Calculated properties

compound & symmetry & functional & result \\
\hline
VO2 & P-1 & r2SCAN+U & cell volume (12 atoms) 141.0 Å³ \\
GaAlSb2 & I-42d & HSEsol & conventional cell volume 454.4 Å³; number of formula units Z 4 \\
TaTiWSi6 & Fmm2 & GGA-PBEsol & unit cell volume 499.3 Å³; number of atoms in the cell 36; volume per atom 13.87 Å³ \\
CsRb3I2Br2 & I4/mmm & vdW-DF & unit cell volume 779.7 Å³; number of atoms in the cell 16 \\